Simulation summary

1. melt-quenched amorphous AsSbSe (atomic ratio As:Sb:Se = 33:26:41): r2SCAN+rVV10 (remark: a learned potential made the glass; its conductivities tend to be high) Cahill-Watson-Pohl minimum thermal conductivity at T = 300 K 0.27 W m⁻¹ K⁻¹, Cahill–Pohl κ$_{min}$(T → ∞) 0.28 W m⁻¹ K⁻¹, longitudinal sound velocity 2.31 km s⁻¹, transverse acoustic velocity 1.22 km s⁻¹
2. triclinic NaHg$_2$InBr$_4$ (P1): r2SCAN+rVV10 nearest-neighbour In–Br distance 2.51 angstrom, nearest-neighbour Na–Br distance 2.87 angstrom, nearest-neighbour Na–Hg distance 3.12 angstrom
3. tetragonal La438 (I4/mmm): Boltzmann equation in r2SCAN+U relative contribution of phonon coherences to the lattice thermal conductivity at 300 K (BTE, r2SCAN+U) 9.00 %, mode-averaged phonon linewidth normalized by frequency at 300 K in r2SCAN with a Hubbard U correction 2.9 %
4. Rb2ThPuS4 (P2/m): r2SCAN+rVV10 DOS(E$_F$) (with SOC) 0.62 per eV per atom
5. cubic Co$_3$SnB(111) slab (Pm$\bar{3}$m), B termination above Co$_3$Sn: DFT (r2SCAN) E$_{vac}$ − E$_F$ 4.97 eV
6. TiO$_2$ (101) [I4$_1$/amd]/antifluorite Na$_2$Te (110): r2SCAN+rVV10 work of interfacial separation 0.677 J/m², closest atomic contact across the interface 2.23 angstrom, interface dipole (ID) 0.556 eV
7. Zr3RhGa3Ge2 (P-62m): DFT (r2SCAN) imaginary part of the interband dielectric function at 3 eV 20, imaginary part of the interband dielectric function at 5 eV 13
8. tetragonal Sc$_2$TiRh$_3$ (P4/mmm): DFT (r2SCAN) real part of the dielectric function at 633 nm -1.4, imaginary part of the relative permittivity at 633 nm 12
9. Ba6Os2ON6 (R-3), (0001) surface, ending in Ba3OsN3 over O: DFT (r2SCAN) surface relaxation Δz of the outer Ba atoms (relative to the slab center, outward positive) -0.08 angstrom, surface relaxation Δz of the outer N atoms (relative to the slab center, outward positive) -0.16 angstrom, surface relaxation Δz of the outer Os atoms (relative to the slab center, outward positive) -0.20 angstrom
10. amorphous Co45B27Y18Fe10: DFT (r2SCAN) (remark: a learned potential made the glass) mass density 6.700 g/cm^3, energy of formation from the elements -0.119 eV per atom
11. B2 uranium antimonide: r2SCAN+rVV10 plasma frequency ω$_p$ 1.34 eV, rms electron group velocity at E$_F$ 3.05 ×10⁵ m/s, product of resistivity and mean free path 91.5 ×10⁻¹⁶ Ω m², degree of spin polarization of the current 17 %
12. trigonal Sb$_2$Te (0001)/fcc Cu (111): r2SCAN+rVV10 work of interfacial separation 1.41 J/m², closest atomic contact across the interface 2.67 angstrom, contact potential difference -0.445 eV